DFT results

Y3MgSn2 (space group Pmn21, orthorhombic) / r2SCAN / formation energy per atom -0.67 eV per atom
β-TeO2 / r2SCAN / formation energy per atom -1.06 eV per atom [experiment: formation enthalpy = -323 kJ/mol (orthorhombic)]
Hf4AlPb (space group I422) / MACE-MPA-0 (machine-learned potential) / formation energy per atom -0.10 eV per atom
CoRhAl2 (space group P4/mmm) / r2SCAN / formation energy per atom -0.84 eV per atom
Zn2Sn2AsBiSb2 (space group C2) / LDA / formation energy per atom -0.02 eV per atom
Li2GeF6 (space group P321, trigonal) / PBEsol / formation energy per atom -2.76 eV per atom
CsRb2ReO4 (space group I-4, tetragonal) / HSE06 / formation energy per atom -1.59 eV per atom
Pb6SSe5 (space group C2/m, monoclinic) / PBEsol / formation energy per atom -0.54 eV per atom
Ag5Br5Cl2 (space group P-1, triclinic) / r²SCAN+rVV10 / formation energy per atom -0.44 eV per atom
Sr2IrAl2 (space group C2/m) / r²SCAN+D3(BJ)-ATM+SOC (remark: doubtful: it includes the strain energy of another functional's geometry) / formation energy per atom -0.45 eV per atom
K3Na3MnBr8 (space group R-3m) / r²SCAN+U+rVV10 / formation energy per atom -1.75 eV per atom
Rh3SnTe5 (space group P2/m, monoclinic) / r2SCAN / formation energy per atom -0.48 eV per atom
Rb2TlV2F7 (space group I4/mmm) / r²SCAN+U / formation energy per atom -2.86 eV per atom
InHgF3 (space group Pm-3m, cubic) / PET-MAD-S 1.6 (machine-learned potential) / formation energy per atom -1.60 eV per atom
ZrZnAg (space group P4/nmm) / vdW-DF (remark: doubtful: it includes the strain energy of another functional's geometry) / formation energy per atom -0.09 eV per atom
CuBe2B (space group Pnma, orthorhombic) / r2SCAN / formation energy per atom 0.00 eV per atom
Ba2MgO3 (space group Immm) / LDA / formation energy per atom -2.58 eV per atom
AgAlSe2 (space group Amm2, orthorhombic) / r2SCAN / formation energy per atom -0.59 eV per atom
CaBi2ZrO6 (space group R3, rhombohedral) / r2SCAN / formation energy per atom -2.43 eV per atom
Ru5Si (space group Cmmm) / vdW-DF-cx (remark: doubtful: it includes the strain energy of another functional's geometry) / formation energy per atom -0.01 eV per atom
Ta2Nb3Ru (space group Cmmm, orthorhombic) / BEEF-vdW (remark: doubtful: it includes the strain energy of another functional's geometry) / formation energy per atom -0.15 eV per atom
W2O5 (space group P2/m) / r²SCAN+U / formation energy per atom -2.08 eV per atom [experiment: W2O5 (phase not stated): formation enthalpy = -1419.2 kJ/mol]
LiFe2Si (space group Fm-3m, cubic) / RPA@PBEsol (remark: doubtful: it includes the strain energy of another functional's geometry) / formation energy per atom -0.08 eV per atom
BaCaPb2Sn2 (space group P-3m1, trigonal) / r2SCAN / formation energy per atom -0.54 eV per atom